crystal; symmetry; theory; remark; heat of formation [eV atom⁻¹]
orthorhombic Mn₂VS₄; Imma, No. 74; r2SCAN+rVV10; -; -1.1
monoclinic AgMg₂InS₄; Cm, No. 8; r2SCAN meta-GGA; -; -1.1
monoclinic Pb₂MnWO₆; C2/m, No. 12; r2SCAN meta-GGA; -; -1.9
orthorhombic Ca₄NAsTe; Cmcm, No. 63; SOGGA11; doubtful: it includes the strain energy of another functional's geometry; -1.2
cubic Ru₂TiGe; Fm-3m, No. 225; PBE+D3; -; -0.7
triclinic Ca₂Re₈BeB₇; P1, No. 1; DFT (PBEsol); -; -0.3
rhombohedral RbZn₂NpCl₈; R-3, No. 148; r2SCAN+U; -; -1.8
orthorhombic Pt₉Si; Cmcm, No. 63; r2SCAN meta-GGA; -; -0.2
tetragonal Ba₄PbBr₁₀; I4/m, No. 87; DFT-LDA; doubtful: it includes the strain energy of another functional's geometry; -2.2
Pt2Si3; P-4c2; N12; doubtful: it includes the strain energy of another functional's geometry; -0.3
tetragonal SrAu₈Zn₄; I4/mmm, No. 139; r2SCAN meta-GGA; -; -0.4
tetragonal LaCo₂GeB; I4mm, No. 107; r2SCAN meta-GGA; -; -0.4
Cu2MgGeSe4; Pmn21; r2SCAN+rVV10; -; -0.6
Sr2PtSn6; P-3m1; r2SCAN+SOC; doubtful: it includes the strain energy of another functional's geometry; -0.5
orthorhombic Hf₃InN; Cmcm, No. 63; r2SCANh; -; -1.0
rhombohedral IrBO₃; R-3c, No. 167; DFT-LDA; doubtful: it includes the strain energy of another functional's geometry; -1.7
monoclinic FeGe₂F₆; C2/c, No. 15; r2SCAN+U+rVV10; -; -2.2
orthorhombic BaCuBi₂; Cmcm, No. 63; r2SCAN+rVV10; -; -0.5
orthorhombic Ba₂YInSe₅; Cmc2₁, No. 36; BEEF-vdW; -; -1.7
tetragonal Pt₅NiP; P4/mmm, No. 123; SOGGA11; -; -0.2
tetragonal Ge₅C₃; P-4m2, No. 115; TPSS; doubtful: it includes the strain energy of another functional's geometry; 1.0
monoclinic Ag₂Ga₃; C2/c, No. 15; r2SCAN meta-GGA; -; 0.1
Au4Sn; C2/m; r2SCAN meta-GGA; -; 0.0
cubic LaYZnIn; F-43m, No. 216; r2SCAN meta-GGA; -; -0.5